Formula & Space group & Method & Bulk modulus [GPa] \\
\hline
orthorhombic Y$_4$Rh$_3$Zn & Pmmm & r²SCAN & 101 \\
cubic CrMn$_2$Co & Fm$\bar{3}$m & r²SCAN & 113 \\
orthorhombic TiFe$_{14}$Ge & Cmmm & r²SCAN & 167 \\
monoclinic La$_4$Ag$_3$In$_2$ & C2/m & r²SCAN & 48 \\
monoclinic Ca$_2$(CN$_2$)I$_2$ & C2/m & r²SCAN+rVV10 & 22 \\
Rb2CeAg2Se4 & C2/m & r²SCAN+rVV10 & 35 \\
hexagonal K$_3$Si(NO$_3$)F$_6$ & P6$_3$/mmc & r²SCAN & 26 \\
monoclinic ScZrNiSi$_2$ & C2/m & r²SCAN & 145 \\
LaZnIn & P63/mmc & r²SCAN & 58 \\
tetragonal Mn$_3$Rh$_4$Sb & I4/mmm & r²SCAN & 185 \\
orthorhombic Zn$_4$MnSe$_4$S & Imm2 & r²SCAN & 65 \\
tetragonal La$_2$MgGe$_2$ & P4/mbm & r²SCAN & 64 \\